First-principles data

- Sr3Pd6As4P2 (Immm): r²SCAN conventional cell volume (Z = 2) 576.0 Å³, volume per atom 19.20 Å³
- LiTlVI6 (C2): r2SCAN+U+rVV10 conventional cell volume 633.6 Å³, number of formula units Z 2, volume per atom 35.20 Å³
- CuO (R3m): PET-OMAD-S (machine-learned potential) conventional cell volume (hexagonal axes, 18 atoms) 198.1 Å³
- NiCoTe$_3$ (C2/m): r2SCAN+rVV10 conventional cell volume (Z = 16) 1753 Å³, volume per atom 21.91 Å³
- EuDyPd$_2$In$_4$ (Amm2): r²SCAN conventional cell volume (Z = 2) 362.6 Å³
- Co2SiGe (P21): HISS conventional cell volume 86.56 Å³, number of formula units Z 2
- ordered Cs$_{0.5}$K$_{1.5}$S (Ibam): MACE-MPA-0 (machine-learned potential) conventional cell volume 905.9 Å³, number of atoms in the cell 24
- Al4PAs3 (Cm): PBE+D3 conventional cell volume 358.8 Å³, number of formula units Z 2, volume per atom 22.43 Å³
- V$_4$CoSe$_8$ (C2/m): PBEsol conventional cell volume 447.9 Å³, number of atoms in the cell 26, volume per atom 17.23 Å³
- Gd$_2$Co$_2$SiGe$_5$ (Amm2): HISS conventional cell volume 337.1 Å³, number of formula units Z 2
- C14 ScMn$_2$ (P6$_3$/mmc): optB88-vdW conventional cell volume 165.5 Å³, number of formula units Z 4
- Mn$_4$FePt$_3$ (Pmmm): SevenNet-l3i5 (machine-learned potential) (remark: doubtful: it relaxed to a cell whose proportions differ from the given one's by over 8%) conventional cell volume 114.8 Å³, number of formula units Z 1